Computed values

Within DFT-r2SCAN, Sr2BiInO6 (P21/c) (at 600 K) is found to have a frequency below which heat is carried in 100 nm grains (50%) of 62 cm-1 and a frequency below which heat is carried in 100 nm grains (90%) of 328 cm-1.

The (110) surface of ZnGeTe2 (I-42d) was studied in DFT-r2SCAN, where its surface energy equals 0.13 J/m².

Sr2CaTi3O9 (P4/mmm) was studied in DFT-r2SCAN (remark: has imaginary modes; without LO-TO splitting), where its highest zone-center phonon equals 821 cm⁻¹.

Within r²SCAN+rVV10, Pnma PtSi(100) on Fm-3m SrO(100) (remark: this method failed a lab check: work of separation) is found to have a work of separation of 2.21 J/m².

Within r²SCAN+SOC, C8H12Cl2O4 (P2_1/c) is found to have a valence spin splitting of 0.00 meV, a valence spin splitting coefficient α of 0.00 eV Å, a conduction spin splitting of 0.00 meV and a conduction spin splitting coefficient α of 0.00 eV Å.

Ca6PtO8 (Fm-3m) was studied in DFT-HSE06, where its calculated smallest direct gap equals 3.590 eV.

Within r²SCAN+U, CoMnFeO4 (P4_122) is found to have a bulk over shear modulus of 2.60, a longitudinal sound speed of 7.15 km/s, a transverse sound speed of 3.60 km/s, a mean sound speed of 4.04 km/s, a Debye temperature of 544 K and a minimum lattice thermal conductivity of 1.6 W/(m K).

Within DFT-r2SCAN, ScRhGaAl4 (P4/mmm) is found to have a permittivity at 633 nm (ε1) of 4.4 and a permittivity at 633 nm (ε2) of 21.

Within DFT-PBEsol, a (11-20)-oriented Ag2GaAl4 surface (R-3m) (t_film = 4.5 Å) is found to have a density of states within about 0.2 eV of the Fermi level of 0.359 states/eV per atom.

Within DFT (LDA), PbSi3CGe3 (Pmm2) is found to have a formation energy of 0.30 eV per atom.

The (001) surface of CeVO3 (Pnma) was studied in DFT-r2SCAN, where its surface energy equals 1.40 J/m².

potassium lead tribromide (KPbBr3) (Pnma) was studied in DFT-PBEsol, where its volume equals 32.5 Å³ per atom.

Within AM05, 211 MAX phase Nb2AlC (uniaxial [11-20] strain of +2.4%) is found to have a density of states within about 0.2 eV of the Fermi level of 0.402 states/eV per atom.

C26H18N8O6 (P-1) was studied in DFT-HSE06, where its calculated least direct gap equals 1.76 eV and its calculated band gap with spin-orbit coupling equals 1.74 eV.

Sc2ZrIr (Cmcm) was studied in DFT-r2SCAN, where its colour CIELAB (L*) equals 78, its colour CIELAB (a*) equals -3, its colour CIELAB (b*) equals 6 and its colour CIELAB (C*) equals 7.

Zr2Ti2In3 (Cmmm) was studied in DFT-r2SCAN, where its formation energy equals -0.29 eV per atom.

OsPS (P2_1/c) was studied in HSE06+SOC, where its undoped conductivity over relaxation time (best conducting, 900 K) equals 0.0012 ×10¹⁸ per Ω m s, its undoped conductivity over relaxation time (second, 900 K) equals 0.00081 ×10¹⁸ per Ω m s and its undoped conductivity over relaxation time (third, 900 K) equals 0.00043 ×10¹⁸ per Ω m s.

Mg3Ir2P2 (Cmcm) was studied in DFT-r2SCAN, where its reflectance (450 nm) equals 41 %, its reflectance (550 nm) equals 39 %, its reflectance (633 nm) equals 46 % and its reflectance (650 nm) equals 47 %.

a-SiO2 covered by Pt3Ti was studied in r²SCAN with HSE06 band edges (remark: a learned potential made the glass; doubtful), where its hole barrier equals 4.59 eV.

CaIn7 (Fm-3m) was studied in DFT-r2SCAN, where its formation energy equals -0.19 eV per atom.

SrLa2GeN4 (Cmcm) was studied in DFT-r2SCAN, where its electrons per atom (filled shells, Ge 4p) equals 1.3, its band centre from the valence band top (filled shells, Ge 4p) equals -3.74 eV, its electrons per atom (filled shells, N 2p) equals 4.1 and its band centre from the valence band top (filled shells, N 2p) equals -1.86 eV.

La2RhPdB2N2 (C222) was studied in DFT-HSE06 (remark: doubtful: it includes the strain energy of another functional's geometry), where its formation energy equals -1.17 eV per atom.

Within r²SCAN+rVV10, amorphous C:H (26 at.% H, 2.023 g/cm3) (remark: a learned potential made the glass) is found to have a harmonic heat capacity (100 K) of 0.181 J/(g K), a harmonic heat capacity (150 K) of 0.344 J/(g K), a harmonic heat capacity (200 K) of 0.521 J/(g K), a harmonic heat capacity (250 K) of 0.703 J/(g K), a harmonic heat capacity (300 K) of 0.881 J/(g K) and a harmonic heat capacity (400 K) of 1.21 J/(g K).

Re2OCl8 (C2/m) was studied in r²SCAN+rVV10, where its formation energy equals -0.97 eV per atom.

Within r²SCAN+rVV10, Tl2POF5 (I4mm) is found to have an electron density of states mass of 1.1 m_e, an effective density of conduction states at 300 K of 2.8e+19 per cm³, a distance to the next conduction band of 0.95 eV, a hole mass of 1.3 m_e, a hole density of states mass of 2.3 m_e and an effective density of valence states at 300 K of 8.6e+19 per cm³.

IrPt4 (I4/m) (uniaxial [110] strain of +1%) was studied in DFT-PBEsol, where its density of states within about 0.2 eV of the Fermi level equals 1.536 states/eV per atom, its energy relative to the unstrained cell equals 1.152 meV/atom and its uniaxial stress, positive in tension equals 2.396 GPa.

SrTcTeO6 (P312) was studied in DFT-r2SCAN, where its calculated least direct gap equals 1.75 eV and its calculated band gap with spin-orbit coupling equals 1.66 eV.

Ca2Cu4SnSb3 (P-4m2) was studied in DFT-r2SCAN, where its reflectance (450 nm) equals 48 %, its reflectance (550 nm) equals 41 %, its reflectance (633 nm) equals 38 % and its reflectance (650 nm) equals 38 %.

Sc 2p core electrons in zircon-type scandium orthovanadate (reference: scandium, in space group 194) was studied in DFT-r2SCAN, where its binding energy from the valence band top equals 399.19 eV, its binding energy shift equals 0.89 eV, its initial state part of the shift equals -1.57 eV and its screening part of the shift equals 2.46 eV.

C11H13BrO2Se (Cc) was studied in r²SCAN+rVV10 shifted to the HSE06 gap, where its onset of direct absorption at 1 per μm equals 3.86 eV, its calculated onset above band gap equals 0.08 eV, its onset of direct absorption at 10 per μm equals 4.45 eV, its direct absorption at 589 nm equals 0.00 per μm and its efficiency of an ideal solar cell 0.5 μm thick by direct absorption equals 0.1 %.

CuScS2 (C2/m) was studied in r²SCAN shifted to the HSE06 gap, where its calculated onset above band gap equals 0.49 eV, its onset of direct absorption at 10 per μm equals 2.55 eV, its direct absorption at 589 nm equals 0.083 per μm and its efficiency of an ideal solar cell 0.5 μm thick by direct absorption equals 13.7 %.

Mg2In6Sn (P-1) was studied in DFT-r2SCAN, where its width of hyperbolic range equals 0.00 eV and its mean interband ε2 from 800 to 2500 nm equals 87.